a-SiO2/largely crystalline HfO2 with a mixed LiO_x–ScO_x layer (75% Li, 25% Sc)
functional: r2SCAN with HSE06's opening
remark: a learned potential made the glass
theoretical slab energy gap (Ec − Ev): 5.054 eV